When NiCoTiSc (space group F-43m) is calculated with DFT (r2SCAN), the spectral position of the reflectivity minimum is 490 nm and the reflectance at the dip minimum is 42 %.
When Zn₄ScCa (space group F-43m) is calculated with DFT (r2SCAN), the spectral position of the reflectivity minimum is 430 nm and the reflectance at the dip minimum is 28 %.
When AgZnAl2 (space group P2/m) is calculated with DFT (r2SCAN), the spectral position of the reflectivity minimum is 520 nm and the reflectance at the dip minimum is 72 %.
When PdBaAs (space group P6₃/mmc) is calculated with r²SCAN+rVV10, the spectral position of the reflectivity minimum is 660 nm and the reflectance at the dip minimum is 40 %.
When ZnFe₂Ti (space group P4/mmm) is calculated with DFT (r2SCAN), the spectral position of the reflectivity minimum is 450 nm and the reflectance at the dip minimum is 51 %.
When cubic Laves phase Pt₂La is calculated with DFT (r2SCAN), the spectral position of the reflectivity minimum is 520 nm and the reflectance at the dip minimum is 50 %.
When Cu₃Ca₂Ge (space group P6₃/mmc) is calculated with DFT (r2SCAN), the spectral position of the reflectivity minimum is 580 nm and the reflectance at the dip minimum is 47 %.
When Pd₃NaO₄ (space group Pm-3n) is calculated with DFT (r2SCAN), the spectral position of the reflectivity minimum is 460 nm and the reflectance at the dip minimum is 34 %.
When Hf3Cu4Ge4 (space group Immm) is calculated with DFT (r2SCAN), the spectral position of the reflectivity minimum is 690 nm and the reflectance at the dip minimum is 46 %.
When GaRu₂Sc₃ (space group P4/mmm) is calculated with DFT (r2SCAN), the spectral position of the reflectivity minimum is 400 nm and the reflectance at the dip minimum is 43 %.
When Ni₉Nb₂Mg (space group P4/mmm) is calculated with DFT (r2SCAN), the spectral position of the reflectivity minimum is 570 nm and the reflectance at the dip minimum is 63 %.
When Ru₂MoV₅ (space group I4/mmm) is calculated with DFT (r2SCAN), the spectral position of the reflectivity minimum is 440 nm and the reflectance at the dip minimum is 59 %.
When In₅Pt₄La₂ (space group Fmmm) is calculated with DFT (r2SCAN), the spectral position of the reflectivity minimum is 420 nm and the reflectance at the dip minimum is 44 %.
We ran DFT (r2SCAN) on BiSn₃Pd₄Ca₂ (space group P-4m2) and found that its spectral position of the reflectivity minimum is 420 nm and its reflectance at the dip minimum is 30 %.
When Pt₂Y₅Ge₅ (space group C2/m) is calculated with DFT (r2SCAN), the spectral position of the reflectivity minimum is 490 nm and the reflectance at the dip minimum is 42 %.
We ran DFT (r2SCAN) on Zn₄MgSc (space group F-43m) and found that its spectral position of the reflectivity minimum is 570 nm and its reflectance at the dip minimum is 65 %.
We ran DFT (r2SCAN) on Pd₃CaSr₂As₄ (space group P-4m2) and found that its spectral position of the reflectivity minimum is 500 nm and its reflectance at the dip minimum is 26 %.
We ran DFT (r2SCAN) on Sc3CoAl3Sn2 (space group P-62m) and found that its spectral position of the reflectivity minimum is 660 nm and its reflectance at the dip minimum is 47 %.
When Ba2ZnGa4Si3 (space group P-4m2) is calculated with DFT (r2SCAN), the spectral position of the reflectivity minimum is 410 nm and the reflectance at the dip minimum is 56 %.
We ran DFT (r2SCAN) on pyrite-type RhO₂ and found that its spectral position of the reflectivity minimum is 570 nm and its reflectance at the dip minimum is 26 %.